orthorhombic Al3 Hf1 Ni1 Rh2 Ti2 (space group No. 38) was studied in MACE-MPA-0 (machine-learned potential), where its volume of the unit cell equals 276.8 Å³, its number of formula units Z equals 2 and its volume per atom equals 15.38 Å³.
Within PET-OMat-S (machine-learned potential), hexagonal Co5 Fe1 (space group No. 189) is found to have a volume of the unit cell (6 atoms) of 65.23 Å³.
cubic Hf1 Pb1 (space group No. 221) was studied in GGA-PBE, where its volume of the unit cell (Z = 1) equals 47.66 Å³.
Within GGA-PBEsol, orthorhombic B1 Nb11 Si11 Ta1 (space group No. 38) is found to have a volume of the unit cell of 710.4 Å³ and a number of atoms in the cell of 48.